- rutile SnO2 in P42/mnm, Ga on Sn's site next to Sb on Sn's site: HSE06 hybrid DFT (remark: shallow levels aren't counted) max. stable charge state 2 e, lowest stable charge state q_min 0 e
- m-zirconia, Hf atom occupying a Zr lattice site complexed with a N atom occupying an O lattice site (HfZr–NO): HSE06 hybrid DFT (remark: Hf_Zr–N_O(+5) may not be converged; shallow levels aren't counted) max. stable charge state 5 e
- HfZrO4 in Pc, Al on Zr's site next to Sr on Hf's site, an ordered alloy: HSE06 hybrid DFT (remark: the host may rearrange around Al_Zr–Sr_Hf(0); shallow levels aren't counted) max. stable charge state 0 e
- MgO in Fm-3m, Li on Mg's site next to Na on Mg's site: HSE06 hybrid DFT (remark: shallow levels aren't counted) max. stable charge state 0 e, lowest stable charge state q_min -2 e
- ZnTe in F-43m, vacancy of Te next to a vacancy of Zn: HSE06 hybrid DFT (remark: shallow levels aren't counted) max. stable charge state 0 e, lowest stable charge state q_min -2 e
- carbon in Fd-3m, substitutional Be complexed with substitutional N (BeC–NC): HSE06 hybrid DFT (remark: shallow levels aren't counted) max. stable charge state 1 e, lowest stable charge state q_min -1 e
- 2H-aluminum nitride, O atom occupying a N lattice site complexed with interstitial H (O_N–H_i): HSE06 hybrid DFT (remark: shallow levels aren't counted) max. stable charge state 2 e, lowest stable charge state q_min 0 e
- alpha-alumina in R-3c, N atom occupying an O lattice site complexed with a Si atom occupying an Al lattice site (NO–SiAl): HSE06 hybrid DFT (remark: N_O–Si_Al(+4) may not be converged; shallow levels aren't counted) max. stable charge state 4 e